DFT results

r²SCAN gives the lanthanum palladium arsenide La2Pd12As7 (P-3) an orbital-resolved DOS at E_F for La 5d (eV⁻¹ per La atom) of 0.56, an orbital-resolved DOS at E_F for La 4f (eV⁻¹ per La atom) of 0.082, an orbital-resolved DOS at E_F for Pd 4d (eV⁻¹ per Pd atom) of 0.34, an orbital-resolved DOS at E_F for As 4s (eV⁻¹ per As atom) of 0.038 and an orbital-resolved DOS at E_F for As 4p (eV⁻¹ per As atom) of 0.45.
HSE06 gives a neutral Hf vacancy (VHf) (next to 2 B and 3 N) in Hf4BN2 (Cmcm) (42-atom cell) a N(E) within ~0.4 eV of E_F of 0.314 states/eV per atom.
r²SCAN gives Zn3S2Te (I-4m2) a CBM effective mass of 0.17 m0.
r²SCAN predicts that the Zr-Pd-Bi compound ZrPd9Bi2 (P4/mmm) has a per-atom electron population of the occupied Bi(6p) states of 3.0 and a barycentre of the filled part of the Bi 6p band referenced to the Fermi energy of -4.56 eV.
r²SCAN with HSE06's shift gives glassy Ge–As–Sb–Te (22 at.% Ge, 29 at.% As, 10 at.% Sb and 39 at.% Te) (remark: a learned potential made the glass) a n (λ = 1550 nm) of 4.600.
r²SCAN gives the iron uranium sulfide FeU2S5 (C2/c) a highest spin moment in any atom-centred sphere of 3.41 μB, a mean spin splitting ⟨ΔE_s⟩ of the filled bands (topmost 1 eV) of 0.042 eV, an average spin splitting in the lowest 1 eV of unoccupied states of 0.028 eV and a min E(other magnetic orders) − min E(altermagnetic orders) of 2.8 meV per magnetic atom.
HSE06 gives Ti4CO (P2/m) (on the lattice of Zr4CO) a computed E_gap of 0.00 eV.
HSE06 predicts that SnC2N2Se2 (P-1) has a computed E_g (direct) of 2.929 eV.
PBEsol gives CuCdGe2As4 (I-4) (+2.4% biaxial strain in the (001) plane, other dimensions held) an energy difference ΔE with respect to the unstrained lattice of 11.46 meV/atom and a mean biaxial stress (tension positive) of 3.148 GPa.
r²SCAN+rVV10 predicts that C10H14N2O8P2Zn2 (P21/c) has a valence-band separation E_v1 − E_v2 of 0.00 eV.
PBEsol predicts that HgIn2Se4 (I-4) has a lattice parameter a of 5.845 Å and a length of lattice vector c of 11.538 Å. Experiment gives it a = 5.752 Å (tetragonal).
r²SCAN+rVV10 gives In4AlP4As (I-4m2) a harmonic mean of the directional hole effective masses of 0.200 m0.
HSE06 + SOC gives conduction electrons in calcium molybdenum oxide Ca3MoO6 (R-3) a thermopower S with 1e+18 carriers/cm³ at 300 K of -680 uV/K, a thermopower S with 1e+19 carriers/cm³ at 300 K of -482 uV/K, a thermopower S with 1e+20 carriers/cm³ at 300 K of -286 uV/K and a thermopower S with 1e+21 carriers/cm³ at 300 K of -105 uV/K.
r²SCAN+U predicts that Cu8W3MoTc4O24 (R-3) has a formation energy per atom of -1.47 eV per atom.
r²SCAN+U gives the lithium manganese aluminum fluoride LiMnAlF6 (P-31c) an antiferromagnetic ordering temperature of 1.6 K, a T_MFA of 2.0 K, a paramagnetic Curie temperature θ_p of -1.4 K, a magnon band width of 0.22 meV, a maximum magnon velocity of 0.12 km s⁻¹ and a slowest magnon speed of 0.09 km s⁻¹.
r²SCAN predicts that the silver tin antimonide Ag4SnSb (P4mm) has a C11 of 100 GPa, a C12 of 58.9 GPa, a C13 of 64.8 GPa, a C33 of 134 GPa, a C44 of 8.3 GPa and a C66 of 27.6 GPa.
r²SCAN gives stannite Cu2MgSnSe4 an atomic volume of 24.0 Å^3/atom.
r²SCAN gives Gd2B4O9 (P-1) a C44 of 96.6 GPa, a C55 of 83.8 GPa, a C66 of 91.2 GPa, a C14 of -26.2 GPa, a C15 of -21.2 GPa and a C16 of 11.8 GPa.
r²SCAN predicts that the Sc-Zr-Cr compound ScZrCr4 (I-4m2) has a minimum Cr–Cr interatomic distance of 2.59 Å, a first-neighbor distance r(Zr–Cr) of 2.93 Å and a first-neighbor distance r(Sc–Cr) of 2.94 Å.
PBEsol predicts that TlInCdGeS4 (I222) (remark: without LO-TO splitting) has a highest Γ-point phonon frequency of 369 1/cm.
r²SCAN predicts that La3Si2O (C2/c) has an unscreened plasma energy of the conduction electrons of 1.86 eV, a minimum unscreened plasma energy over polarizations of 1.40 eV, an energy of the lowest plasmon mode of 13.12 eV, a fraction of incident sunlight absorbed by an opaque specimen of 56 %, a daylight transmittance of a 10 nm film of 29 % and a bandwidth of hyperbolic dispersion of 0.00 eV.
r²SCAN + SOC predicts that electrons in Cs2CdFe(CN)6 (Fm-3m) has a peak relaxation-time-normalized power factor at 300 K of 14 ×10¹⁰ W/(m K² s), a peak relaxation-time-normalized power factor at 600 K of 18 ×10¹⁰ W/(m K² s) and a peak relaxation-time-normalized power factor at 900 K of 23 ×10¹⁰ W/(m K² s).
r²SCAN+rVV10 with HSE06 band edges predicts that interstitial I (I_{i}) in hafnium iodide HfI4 (C2/c) has an E(+1/-1) - E_VBM of 1.49 eV and an E_CBM - E(+1/-1) of 1.37 eV.
LDA predicts that MoSi2-type AlAu2 has a formation energy per atom of -0.38 eV per atom. In experiments on AlAu2 (phase not stated), the formation enthalpy is -25 kcal/mol (298 K).
PBEsol predicts that the Mg-Cr-Rh compound MgCrRh2 (P4/mmm) has a formation energy per atom of -0.20 eV per atom.
r²SCAN predicts that the Sc-Pd-Ag compound ScPdAg2 (Pmmn) has a C44 of 35.4 GPa, a C55 of 41.5 GPa and a C66 of 22.4 GPa.
r²SCAN+U predicts that the barium manganese molybdenum oxide Ba2MnMoO6 (R-3m) has a per-atom electron population of the occupied O(2p) states of 5.0 and an oxygen 2p band centre (filled states only, valence band top at zero) of -3.49 eV.
r²SCAN predicts that Ta4CSe5 (C2/m) has an average Bader charge of Ta of 1.65 e, an average Bader charge of C of -2.12 e and an average Bader charge of Se of -0.90 e.
r²SCAN gives the zirconium palladium phosphide ZrPd5P (P4/mmm) a formation energy per atom of -0.72 eV per atom.
r²SCAN predicts that the Hf-V-Fe compound HfVFe (Imma) has a first-neighbor distance r(V–Fe) of 2.52 Å and a first-neighbor distance r(Hf–Fe) of 2.92 Å.
r²SCAN gives the Pt-Ni-Al compound Pt2NiAl (I4/mmm) a local magnetic moment on Pt of 0.11 μB and a local magnetic moment on Ni of 0.80 μB.
PBEsol gives the gallium scandium oxide GaScO3 (R3m) (on the lattice of GaAlO3) a lowest q = 0 optical phonon frequency ν_opt (minus sign if imaginary) of 97.67 1/cm, a direction-averaged optical dielectric constant of 4.641, a n_avg (long-wavelength limit, mean over directions) of 2.154 and an extraordinary minus ordinary refractive index of -0.057.